First-principles data

r²SCAN gives orthorhombic Pd2ScSi (Cmcm) a volume of 16 Å3/atom.

r²SCAN gives rhombohedral Na7S6U (R3) a volume of 24 Å3/atom.

r²SCAN+U gives tetragonal FeO4Pt (I4_1md) a volume of 11 Å3/atom.

r²SCAN predicts that tetragonal As2Fr2O8Th (I4_1/amd) has a volume of 20 Å3/atom.

r²SCAN gives tetragonal O2Pu2Tl (I4/mmm) a volume of 21 Å3/atom.

rVV10 gives triclinic Cl10H6Si4Sn4 (P-1) a volume of 24 Å3/atom.

r²SCAN gives orthorhombic AsKLi2 (Pmmn) a volume of 23 Å3/atom.

r²SCAN+rVV10 gives monoclinic HgPuS4Tl2 (P2/m) a volume of 25 Å3/atom.